{"compound": "IrAsS", "space_group": "Pca2₁, #29", "method": "r2SCAN+rVV10", "unit cell volume [Å³]": 194.5, "number of atoms in the cell": 12, "volume per atom [Å³]": 16.21}
{"compound": "Si₄Ge₃C", "space_group": "P4̄3m, #215", "method": "PET-OMat-S (machine-learned potential)", "volume of the unit cell (Z = 1) [Å³]": 147.5, "volume per atom [Å³]": 18.44}
{"compound": "Mg₄SiGeO₈", "space_group": "F4̄3m, #216", "method": "revTPSS", "unit cell volume [Å³]": 549.5, "number of formula units Z": 4, "volume per atom [Å³]": 9.812}
{"compound": "CdAg₂SiO₄", "space_group": "Pc, #7", "method": "DFT (r2SCAN)", "volume of the unit cell (16 atoms) [Å³]": 225.8}
{"compound": "NbSeF2", "space_group": "Cmmm", "method": "r2SCAN+rVV10", "cell volume [Å³]": 244.2, "number of atoms in the cell": 16, "volume per atom [Å³]": 15.26}
{"compound": "SnHfS₄", "space_group": "P2/m, #10", "method": "vdW-DF", "volume of the conventional unit cell [Å³]": 150.8, "number of atoms in the cell": 6, "volume per atom [Å³]": 25.14}
{"compound": "cubic antiperovskite Na₃TeH", "method": "OFR2", "volume of the conventional unit cell (5 atoms) [Å³]": 100.2, "volume per atom [Å³]": 20.04}
{"compound": "Sn₃NiHf₂", "space_group": "R3̄m, #166", "method": "DFT-PBEsol", "cell volume (hexagonal axes, 18 atoms) [Å³]": 351.0}
{"compound": "Sn₂Cd₃SeTe₄", "space_group": "I4mm, #107", "method": "PET-OMAD-S (machine-learned potential)", "conventional cell volume (Z = 2) [Å³]": 553.6}
{"compound": "NiPt₂Fe", "space_group": "P4/mmm, #123", "method": "SevenNet-l3i5 (machine-learned potential)", "cell volume V (Z = 1) [Å³]": 55.20}
{"compound": "BaEr2CuO5", "space_group": "Pnma", "method": "HSEsol", "unit cell volume (Z = 4) [Å³]": 464.8, "volume per atom [Å³]": 12.91}
{"compound": "Ga₄PN₂Sb", "space_group": "R3m, #160", "method": "DFT-PBEsol", "volume of the conventional unit cell (hexagonal axes, Z = 3) [Å³]": 406.2}